According to PET-MAD, by classical dynamics, Na6Ba3Zr26N39 [P3] (element: Na, temperature: 600, vacancies: 0) (remark: an upper limit) has a log10 of Na's tracer diffusion coefficient (or its upper limit) at 600 K in the perfect crystal, in dynamics under a universal potential of -6.60 cm²/s.